Calculated properties

## L12 ScGa3 (Pm-3m)
GGA-PBEsol results
conventional cell volume: 66.36 Å³
number of atoms in the cell: 4

## CrIr2Rh (Ama2)
PET-OMat-S (machine-learned potential) results
volume of the unit cell: 218.5 Å³
number of formula units Z: 4

## CoNiB2 (Amm2)
DFT-LDA results
volume of the unit cell: 60.30 Å³
number of formula units Z: 2

## B2 NiAl (Pm-3m)
GGA-PBE results
volume of the conventional unit cell: 24.20 Å³
number of atoms in the cell: 2
volume per atom: 12.10 Å³

## CsTaN2 (I-42d)
HSEsol results
unit-cell volume (Z = 4): 329.4 Å³

## RbAu4Ga6 (P-6m2)
GGA-PBEsol results
unit-cell volume (11 atoms): 210.6 Å³

## TaNbW5Mo (R3m)
DFT-LDA results
unit cell volume (hexagonal axes): 378.2 Å³
number of atoms in the cell: 24

## Li2CuSb (P63/mmc)
optB88-vdW results
unit cell volume (Z = 2): 149.8 Å³

## Ba4Pb3O10 (I4/mmm)
GGA-PBEsol results
volume of the conventional unit cell: 558.0 Å³
number of formula units Z: 2

## CsSc(SO4)2 (P-3)
r2SCAN meta-GGA results
unit cell volume: 196.9 Å³
number of formula units Z: 1
volume per atom: 16.41 Å³

## CsCl-type scandium antimonide
rSCAN results
conventional cell volume: 47.35 Å³
number of formula units Z: 1

## K2PtTe (Cmcm)
r²SCAN+rVV10 results
volume of the unit cell: 474.7 Å³
number of formula units Z: 4

## Mg3ZnGe4As8 (P1)
PET-OMat-S (machine-learned potential) results
unit cell volume: 402.0 Å³
number of formula units Z: 1

## 2H-TaS2 (P63/mmc)
DFT-LDA results
unit cell volume: 110.3 Å³
number of atoms in the cell: 6

## CrVO4-type vanadium(III) phosphate (Cmcm)
r2SCAN meta-GGA results
volume of the conventional unit cell: 256.8 Å³
number of atoms in the cell: 24

## RbSn3VO9 (P-6c2)
PBE+U results
unit cell volume: 515.2 Å³
number of formula units Z: 2